First-principles data

Within LDA, FNa3Te (Pm-3m) is found to have a unit cell volume of 95.67 Å³ and a number of formula units Z of 1.
the strontium calcium silicide Sr3Ca3Si10 (C2) was studied in r²SCAN, where its unit cell volume (32 atoms) equals 736.4 Å³ and its volume per atom equals 23.01 Å³.
Within WC, wurtzite SZn (P63mc) is found to have a unit cell volume (Z = 2) of 78.98 Å³.
Sc2MgCdIn2O8 (Pm) was studied in MACE-MPA-0 (machine-learned potential), where its unit cell volume equals 192.8 Å³, its number of formula units Z equals 1 and its volume per atom equals 13.77 Å³.
Within PET-OMat-S (machine-learned potential), the chromium iron nitride CrFeN2 (P-4m2) is found to have a unit cell volume of 39.68 Å³ and a number of atoms in the cell of 4.
Within WC, BiMoN3 (Cmcm) is found to have a volume of the conventional unit cell of 287.0 Å³ and a number of atoms in the cell of 20.
the lithium tin arsenide LiSn2As2 (R-3m) was studied in BEEF-vdW, where its volume of the unit cell (hexagonal axes) equals 374.4 Å³, its number of atoms in the cell equals 15 and its volume per atom equals 24.96 Å³.
Mg2Si (Fm-3m) was studied in HSE06, where its cell volume V equals 253.5 Å³, its number of atoms in the cell equals 12 and its volume per atom equals 21.13 Å³.